DFT results

Formula, Space group, Case, Functional, Result
W6FeP2, No. 115, no spin, r²SCAN, B_0 289 GPa
ordered Sn0.5Ge0.25Si0.25, No. 115, +2% uniaxial strain along [001], PBEsol, Hill-averaged shear modulus G_H 32.34 GPa; Hill-averaged Young's modulus 80.92 GPa; elastic constant C11 102.5 GPa; elastic constant C12 24.04 GPa; elastic constant C13 36.64 GPa; elastic constant C33 88.34 GPa
sulvanite-type Cu3TaS4, P-43m, -, r²SCAN, crystal density 5.01 g/cc; ΔE vs. competing phases -64 meV per atom; cohesive energy of the solid 4.65 eV per atom
Cs2KAlCl6, No. 225, -, r²SCAN+rVV10, crystal density 3.09 g/cc; ΔE vs. competing phases -3 meV per atom; cohesive energy of the solid 3.62 eV per atom